Computed values

ErOF in R-3m (at 600 K) was studied in r2SCAN meta-GGA, where its ω at 50% κph accumulation (100 nm grains) equals 85 cm^-1 and its ω at 90% κph accumulation (100 nm grains) equals 281 cm^-1. Within r2SCAN meta-GGA, CoNd2BaS5 in I4/mcm (at 300 K) is found to have an ω at 50% κph accumulation (100 nm grains) of 50 cm^-1 and an ω at 90% κph accumulation (100 nm grains) of 152 cm^-1. Within r2SCAN+rVV10, orthorhombic SiAs2 in Pbam (at 300 K) is found to have an ω at 50% κph accumulation (100 nm grains) of 76 cm^-1 and an ω at 90% κph accumulation (100 nm grains) of 139 cm^-1. Within r2SCAN+U, Zn2FeAl3O8 in R-3m (at 600 K) is found to have an ω at 50% κph accumulation (100 nm grains) of 118 cm^-1 and an ω at 90% κph accumulation (100 nm grains) of 320 cm^-1. Cr5MgS8 in I-4m2 (at 600 K) was studied in r2SCAN meta-GGA, where its ω at 50% κph accumulation (100 nm grains) equals 72 cm^-1 and its ω at 90% κph accumulation (100 nm grains) equals 188 cm^-1. Ga2CuAsSe2 in I-4m2 (at 600 K) was studied in r2SCAN meta-GGA, where its ω at 50% κph accumulation (100 nm grains) equals 59 cm^-1 and its ω at 90% κph accumulation (100 nm grains) equals 110 cm^-1. CrSi2 in Fddd (at 300 K) was studied in r2SCAN meta-GGA, where its ω at 50% κph accumulation (100 nm grains) equals 220 cm^-1 and its ω at 90% κph accumulation (100 nm grains) equals 355 cm^-1. In8PtO8 in Fm-3m (at 300 K) was studied in r2SCAN meta-GGA, where its ω at 50% κph accumulation (100 nm grains) equals 62 cm^-1 and its ω at 90% κph accumulation (100 nm grains) equals 140 cm^-1. Zr3SrO4F6 in Fm-3m (at 600 K) was studied in r2SCAN meta-GGA, where its ω at 50% κph accumulation (100 nm grains) equals 76 cm^-1 and its ω at 90% κph accumulation (100 nm grains) equals 284 cm^-1. cadmium thiogallate (CdGa2S4) (at 300 K) was studied in r2SCAN meta-GGA, where its ω at 50% κph accumulation (100 nm grains) equals 49 cm^-1 and its ω at 90% κph accumulation (100 nm grains) equals 95 cm^-1. manganous sulfate in Cmcm (at 300 K) was studied in r2SCAN+U, where its ω at 50% κph accumulation (100 nm grains) equals 88 cm^-1 and its ω at 90% κph accumulation (100 nm grains) equals 197 cm^-1. Within r2SCAN+U, HfMnSr2O6 in I4/m (at 600 K) is found to have an ω at 50% κph accumulation (100 nm grains) of 160 cm^-1 and an ω at 90% κph accumulation (100 nm grains) of 413 cm^-1. Within r2SCAN+rVV10, SnSeS in P6_3mc (at 300 K) is found to have an ω at 50% κph accumulation (100 nm grains) of 67 cm^-1 and an ω at 90% κph accumulation (100 nm grains) of 120 cm^-1. AuSiP in R3m (at 300 K) was studied in r2SCAN meta-GGA, where its ω at 50% κph accumulation (100 nm grains) equals 142 cm^-1 and its ω at 90% κph accumulation (100 nm grains) equals 228 cm^-1. Within r2SCAN meta-GGA, disodium tetrasulfide in I-42d (at 300 K) is found to have an ω at 50% κph accumulation (100 nm grains) of 34 cm^-1 and an ω at 90% κph accumulation (100 nm grains) of 109 cm^-1. Rb2Al2Sb3 in C2/m (at 300 K) was studied in r2SCAN+rVV10, where its ω at 50% κph accumulation (100 nm grains) equals 41 cm^-1 and its ω at 90% κph accumulation (100 nm grains) equals 89 cm^-1.